Simulation summary

1. 1T-hafnium(IV) selenide (P-3m1, no. 164), -2.4% axial strain in the [11-20] direction: r2SCAN+D3(BJ) mean transverse strain 0.429 %
2. Ru$_2$AgCu$_5$ (P3m1, no. 156), +3% axial strain in the [0001] direction: DFT-r2SCAN mean transverse strain -0.632 %
3. MgSnP$_2$ (I-42d, no. 122), +1.2% axial strain in the [110] direction: DFT-r2SCAN mean transverse strain -0.364 %
4. LaPdAuSn2 (P4/nmm), -0.75% uniaxial strain along [110]: DFT-r2SCAN mean transverse strain 0.270 %
5. SrMg$_2$Sn$_2$ (I4/mmm, no. 139), +1.2% axial strain in the [110] direction: DFT-r2SCAN mean transverse strain -0.352 %